Simulation summary

1. CaFe2Se4 (Cccm): DFT (r2SCAN) total spin moment 0.00 μB/formula unit
2. tetragonal LaAgVO₄ (P4/nmm): DFT (r2SCAN) total spin moment per formula unit 0.00 μB
3. SrCa2P2 (P-3m1): hybrid DFT (HSE06) M_tot per f.u. 0.00 μB
4. orthorhombic TiAl₃Co₂Cu₄ (Amm2): DFT (r2SCAN) (remark: another spin order may be lower) magnetic moment per formula unit 1.33 μB
5. triclinic TaSbO₃ (P-1): r2SCAN+D4 total spin moment 0.00 μB/formula unit
6. LuPtAl2 (Cmcm): DFT (r2SCAN) net moment per formula unit 0.00 μB
7. tetragonal Ti₆IrCo (I4/mmm): DFT (r2SCAN) (remark: another spin order may be lower) magnetic moment 1.17 μB per formula unit
8. orthorhombic Y₃Sc₃In₂ (Pmmm): DFT (r2SCAN) net magnetisation 3.65 μB per formula unit
9. PaRu2Al (P4/mmm): DFT (r2SCAN) total spin moment 0.00 μB/formula unit
10. WMo2Tc3Al (P4/mmm): DFT (PBEsol) net moment per formula unit 0.00 μB
11. trigonal Sr₃MgTa₂O₉ (P-3m1): DFT (r2SCAN) total magnetic moment per formula unit 0.00 μB
12. monoclinic RbP₂N₃S (C2/m): r2SCAN+rVV10 net moment per formula unit 0.00 μB
13. orthorhombic ZnBeO₂ (Pna2₁): hybrid DFT (HSE06) total magnetic moment per formula unit 0.00 μB
14. tetragonal Li₃Mg₂Ru₁₀Si₅ (I4/mmm): DFT (r2SCAN) net moment 0.00 μB/formula unit
15. tetragonal ScTiP (P4/nmm): DFT (r2SCAN) (remark: the magnetic order is undecided) net magnetic moment 0.4 μB/formula unit
16. ZnPaCl6 (C2/m): r2SCAN+rVV10 magnetic moment per formula unit 1.00 μB
17. trigonal Na₂GeMoO₆ (P-31c): DFT (r2SCAN) magnetic moment 0.00 μB/formula unit
18. NaBa5As2O (I4/mcm): r2SCAN+rVV10 (remark: the magnetic order is undecided) net magnetisation 0.91 μB per formula unit
19. trigonal KAu₃Te₂ (P-3m1): r2SCAN+rVV10 net moment 0.00 μB/formula unit
20. monoclinic ZnGa₂P₄ (C2/c): DFT (r2SCAN) total magnetic moment 0.00 μB per formula unit
21. rhombohedral Li₃MnNp₃Se₈ (R-3m): DFT (r2SCAN) total spin moment per formula unit 15.0 μB
22. cubic Co₃Fe (Pm-3m): DFT (r2SCAN) net magnetic moment 8.14 μB/formula unit
23. BiAl3O6 (P-3): r2SCAN+D4 net magnetic moment 0.00 μB/formula unit
24. orthorhombic BaIBr (Pnma): r2SCAN+rVV10 magnetic moment per formula unit 0.00 μB
25. rhombohedral AlVO₃ (R-3): r2SCAN+U (remark: the magnetic order is undecided) magnetic moment 0.00 μB per formula unit
26. tetragonal CsFeF₄ (P4/mmm): hybrid DFT (HSE06) net moment per formula unit 0.00 μB
27. Sr2CoRuO6 (Cmc21): r2SCAN+U net moment 0.00 μB/formula unit
28. orthorhombic HoScNb₂C₄ (Imma): DFT (r2SCAN) (remark: 4f moments left out) total magnetic moment 0.00 μB/formula unit
29. monoclinic BiMo₂O₇(O₃) (P2₁/m): r2SCAN+rVV10 (remark: the magnetic order is undecided) total magnetic moment per formula unit 1.00 μB
30. cubic Pb₂LuSbO₆ (Fm-3m): DFT (r2SCAN) total spin moment 0.00 μB/formula unit
31. tetragonal Li₂YInO₄ (I-4m2): DFT (r2SCAN) total spin moment 0.00 μB per formula unit
32. ReBe2 (Fd-3m): DFT (PBE) total spin moment per formula unit 0.00 μB